[r2SCAN] Ti₃CuZn₂ (P4/mmm): ωp = 4.47 eV, Fermi-surface rms average of vF = 4.51 ×10⁵ m/s, figure of merit ρ0λ = 11.6 ×10⁻¹⁶ Ω m², lowest plasma frequency ωp = 3.61 eV, maximum plasma energy ħω_p = 4.84 eV, product of resistivity and electron mean free path along the most favourable axis = 9.67 ×10⁻¹⁶ Ω m²
[r2SCAN] CaMgIn₆ (P6̄m2): ωp = 6.88 eV, Fermi-surface rms average of vF = 10.0 ×10⁵ m/s, figure of merit ρ0λ = 10.9 ×10⁻¹⁶ Ω m², lowest plasma frequency ωp = 6.81 eV, maximum plasma energy ħω_p = 7.02 eV, product of resistivity and electron mean free path along the most favourable axis = 10.4 ×10⁻¹⁶ Ω m²
[r2SCAN] MgPd₂Cu (Fm3̄m): ωp = 5.77 eV, Fermi-surface rms average of vF = 10.2 ×10⁵ m/s, figure of merit ρ0λ = 15.2 ×10⁻¹⁶ Ω m²
[r2SCAN] Hf2Cu2Sn (P4/mbm): ωp = 2.35 eV, Fermi-surface rms average of vF = 3.72 ×10⁵ m/s, figure of merit ρ0λ = 36.6 ×10⁻¹⁶ Ω m², lowest plasma frequency ωp = 2.16 eV, maximum plasma energy ħω_p = 2.68 eV, product of resistivity and electron mean free path along the most favourable axis = 28.5 ×10⁻¹⁶ Ω m²
[r2SCAN] Y6NiAs2 (P-62m): ωp = 2.22 eV, Fermi-surface rms average of vF = 3.01 ×10⁵ m/s, figure of merit ρ0λ = 31.2 ×10⁻¹⁶ Ω m², lowest plasma frequency ωp = 1.39 eV, maximum plasma energy ħω_p = 3.30 eV, product of resistivity and electron mean free path along the most favourable axis = 14.4 ×10⁻¹⁶ Ω m²
[r2SCAN] ZrPtAu (Cmcm): ωp = 4.55 eV, Fermi-surface rms average of vF = 6.63 ×10⁵ m/s, figure of merit ρ0λ = 16.4 ×10⁻¹⁶ Ω m², lowest plasma frequency ωp = 4.33 eV, maximum plasma energy ħω_p = 4.75 eV, product of resistivity and electron mean free path along the most favourable axis = 15.3 ×10⁻¹⁶ Ω m²
[r2SCAN] ScZrIn₂ (Pmmm): ωp = 3.37 eV, Fermi-surface rms average of vF = 4.44 ×10⁵ m/s, figure of merit ρ0λ = 21.1 ×10⁻¹⁶ Ω m², lowest plasma frequency ωp = 2.36 eV, maximum plasma energy ħω_p = 4.07 eV, product of resistivity and electron mean free path along the most favourable axis = 14.7 ×10⁻¹⁶ Ω m²
[r2SCAN+U] MnCr₂RuO₈ (Cmmm): ωp = 1.75 eV, Fermi-surface rms average of vF = 1.80 ×10⁵ m/s, figure of merit ρ0λ = 33.1 ×10⁻¹⁶ Ω m², lowest plasma frequency ωp = 1.03 eV, maximum plasma energy ħω_p = 2.36 eV, product of resistivity and electron mean free path along the most favourable axis = 20.5 ×10⁻¹⁶ Ω m²
[r2SCAN] Ca₂NiIrSn₂ (Ibam): ωp = 2.71 eV, Fermi-surface rms average of vF = 3.30 ×10⁵ m/s, figure of merit ρ0λ = 23.9 ×10⁻¹⁶ Ω m², lowest plasma frequency ωp = 2.29 eV, maximum plasma energy ħω_p = 2.91 eV, product of resistivity and electron mean free path along the most favourable axis = 20.9 ×10⁻¹⁶ Ω m²
[r2SCAN] MgAg4Ga2 (I4/mmm): ωp = 6.55 eV, Fermi-surface rms average of vF = 10.8 ×10⁵ m/s, figure of merit ρ0λ = 13.2 ×10⁻¹⁶ Ω m², lowest plasma frequency ωp = 6.03 eV, maximum plasma energy ħω_p = 6.79 eV, product of resistivity and electron mean free path along the most favourable axis = 12.1 ×10⁻¹⁶ Ω m²
[r2SCAN] TiNbNiAu (P4mm): ωp = 4.35 eV, Fermi-surface rms average of vF = 4.74 ×10⁵ m/s, figure of merit ρ0λ = 12.5 ×10⁻¹⁶ Ω m², lowest plasma frequency ωp = 3.50 eV, maximum plasma energy ħω_p = 4.71 eV, product of resistivity and electron mean free path along the most favourable axis = 10.6 ×10⁻¹⁶ Ω m²
[r2SCAN] NiPdSi (P6̄2m): ωp = 3.73 eV, Fermi-surface rms average of vF = 5.35 ×10⁵ m/s, figure of merit ρ0λ = 19.4 ×10⁻¹⁶ Ω m², lowest plasma frequency ωp = 3.58 eV, maximum plasma energy ħω_p = 4.01 eV, product of resistivity and electron mean free path along the most favourable axis = 16.0 ×10⁻¹⁶ Ω m²
[r2SCAN] NbRuAs (Pnma): ωp = 1.85 eV, Fermi-surface rms average of vF = 2.95 ×10⁵ m/s, figure of merit ρ0λ = 44.2 ×10⁻¹⁶ Ω m², lowest plasma frequency ωp = 1.49 eV, maximum plasma energy ħω_p = 2.11 eV, product of resistivity and electron mean free path along the most favourable axis = 37.7 ×10⁻¹⁶ Ω m²
[r2SCAN+rVV10] Ba8Bi5As (I-4): ωp = 1.51 eV, Fermi-surface rms average of vF = 1.81 ×10⁵ m/s, figure of merit ρ0λ = 45.2 ×10⁻¹⁶ Ω m², lowest plasma frequency ωp = 1.50 eV, maximum plasma energy ħω_p = 1.52 eV, product of resistivity and electron mean free path along the most favourable axis = 44.5 ×10⁻¹⁶ Ω m²
[r2SCAN] BaCu₂Zn₂As₃ (Cmcm): ωp = 2.71 eV, Fermi-surface rms average of vF = 4.20 ×10⁵ m/s, figure of merit ρ0λ = 31.1 ×10⁻¹⁶ Ω m², lowest plasma frequency ωp = 1.93 eV, maximum plasma energy ħω_p = 3.18 eV, product of resistivity and electron mean free path along the most favourable axis = 25.5 ×10⁻¹⁶ Ω m²
[r2SCAN+rVV10] InTe₃ (Cmcm): ωp = 5.81 eV, Fermi-surface rms average of vF = 11.1 ×10⁵ m/s, figure of merit ρ0λ = 18.6 ×10⁻¹⁶ Ω m², lowest plasma frequency ωp = 1.82 eV, maximum plasma energy ħω_p = 7.18 eV, product of resistivity and electron mean free path along the most favourable axis = 13.1 ×10⁻¹⁶ Ω m²
[r2SCAN] Ca₂Pd₄Sn₃ (Cmce): ωp = 4.03 eV, Fermi-surface rms average of vF = 5.68 ×10⁵ m/s, figure of merit ρ0λ = 18.3 ×10⁻¹⁶ Ω m², lowest plasma frequency ωp = 3.74 eV, maximum plasma energy ħω_p = 4.32 eV, product of resistivity and electron mean free path along the most favourable axis = 16.5 ×10⁻¹⁶ Ω m²
[r2SCAN] Ag₆SF₅ (C2/m): ωp = 1.64 eV, Fermi-surface rms average of vF = 1.62 ×10⁵ m/s, figure of merit ρ0λ = 31.7 ×10⁻¹⁶ Ω m², lowest plasma frequency ωp = 0.84 eV, maximum plasma energy ħω_p = 1.99 eV, product of resistivity and electron mean free path along the most favourable axis = 22.3 ×10⁻¹⁶ Ω m²
[r2SCAN] Sr2IrCuAl4 (Amm2): ωp = 3.65 eV, Fermi-surface rms average of vF = 5.01 ×10⁵ m/s, figure of merit ρ0λ = 20.0 ×10⁻¹⁶ Ω m², lowest plasma frequency ωp = 3.06 eV, maximum plasma energy ħω_p = 4.43 eV, product of resistivity and electron mean free path along the most favourable axis = 14.7 ×10⁻¹⁶ Ω m²
[r2SCAN] Sc₂ZrIn₃ (P4/mmm): ωp = 3.81 eV, Fermi-surface rms average of vF = 4.57 ×10⁵ m/s, figure of merit ρ0λ = 16.8 ×10⁻¹⁶ Ω m², lowest plasma frequency ωp = 2.99 eV, maximum plasma energy ħω_p = 4.16 eV, product of resistivity and electron mean free path along the most favourable axis = 14.2 ×10⁻¹⁶ Ω m²
[r2SCAN] Ti5In2Bi (I4/mmm): ωp = 1.97 eV, Fermi-surface rms average of vF = 2.06 ×10⁵ m/s, figure of merit ρ0λ = 28.1 ×10⁻¹⁶ Ω m², lowest plasma frequency ωp = 1.57 eV, maximum plasma energy ħω_p = 2.14 eV, product of resistivity and electron mean free path along the most favourable axis = 24.0 ×10⁻¹⁶ Ω m²
[r2SCAN] Y₃FeIn₃Ge₂ (P6̄2m): ωp = 1.11 eV, Fermi-surface rms average of vF = 1.83 ×10⁵ m/s, figure of merit ρ0λ = 84.4 ×10⁻¹⁶ Ω m², lowest plasma frequency ωp = 0.97 eV, maximum plasma energy ħω_p = 1.36 eV, product of resistivity and electron mean free path along the most favourable axis = 58.2 ×10⁻¹⁶ Ω m²
[r2SCAN] Zr₂Ru₅B₂P (P4/mbm): ωp = 2.88 eV, Fermi-surface rms average of vF = 3.30 ×10⁵ m/s, figure of merit ρ0λ = 21.8 ×10⁻¹⁶ Ω m², lowest plasma frequency ωp = 1.91 eV, maximum plasma energy ħω_p = 4.19 eV, product of resistivity and electron mean free path along the most favourable axis = 11.3 ×10⁻¹⁶ Ω m²
[r2SCAN] Hf₄FeCu (P4/mmm): ωp = 3.32 eV, Fermi-surface rms average of vF = 3.30 ×10⁵ m/s, figure of merit ρ0λ = 16.3 ×10⁻¹⁶ Ω m², lowest plasma frequency ωp = 1.98 eV, maximum plasma energy ħω_p = 3.81 eV, product of resistivity and electron mean free path along the most favourable axis = 12.5 ×10⁻¹⁶ Ω m²